Computed values

| Crystal | Space group | Method | Result |
|---|---|---|---|
| Nb14PtGa | Cmmm | DFT (r2SCAN) | states at Fermi level with spin-orbit coupling 0.91 per eV per atom |
| Sr2LaSnO | P4/mmm | r2SCAN+rVV10 | states at Fermi level with spin-orbit coupling 0.46 per eV per atom |
| Ba₃Ir₄In₄ | I4̄3m | DFT (r2SCAN) | states at Fermi level with spin-orbit coupling 0.74 per eV per atom |
| La₄AuGe | Pnma | DFT (r2SCAN) | states at Fermi level with spin-orbit coupling 0.70 per eV per atom |
| Sb₃Te₂ | R3̄m | r2SCAN+rVV10 | states at Fermi level with spin-orbit coupling 0.55 per eV per atom |
| Sc2GaSn | P21/m | DFT (r2SCAN) | states at Fermi level with spin-orbit coupling 0.67 per eV per atom |
| IrV₃Te₈ | C2/m | r2SCAN+rVV10 | states at Fermi level with spin-orbit coupling 0.37 per eV per atom |
| Sc₆NiPt₅ | Cmmm | DFT (r2SCAN) | states at Fermi level with spin-orbit coupling 0.55 per eV per atom; cohesive energy with spin-orbit coupling 5.68 eV/atom |
| BaRhIrSb₂ | I4̄m2 | r2SCAN+rVV10 | states at Fermi level with spin-orbit coupling 0.53 per eV per atom |
| NaWO₃ | Pm3̄m | DFT (r2SCAN) | states at Fermi level with spin-orbit coupling 0.19 per eV per atom; cohesive energy with spin-orbit coupling 5.72 eV/atom |
| Pt₆CdSn | P4/mmm | DFT (r2SCAN) | states at Fermi level with spin-orbit coupling 0.70 per eV per atom |
| VRh₂Pt₈ | C2/m | DFT (r2SCAN) | states at Fermi level with spin-orbit coupling 1.14 per eV per atom; cohesive energy with spin-orbit coupling 5.34 eV/atom |